First-principles data

Calculations on BaAgZnIn in R3m with hybrid DFT (HSE06) yield a conventional cell volume (hexagonal axes, 12 atoms) of 349.9 Å³.

With DFT (PBEsol), we obtain for orthorhombic K2O (potassium oxide) in Pnma, no. 62 a cell volume of 236.1 Å³ and a number of atoms in the cell of 12.